Simulation summary

Within r²SCAN, hole self-trapping in orthorhombic Ca₂SiS₄ (calcium thiosilicate) (Pnma, orthorhombic) is found to have a stabilisation energy of the self-trapped state of 0.21 eV, a level energy relative to the VBM (E − E_VBM) of 0.89 eV and a distortion energy E_dist of 0.68 eV.
a film of face-centered cubic gold(100) on orthorhombic barium carbonate (101), fit 2 was studied in r2SCAN+rVV10 (remark: this method failed a lab check: work of separation), where its work of interfacial separation equals 0.497 J/m^2.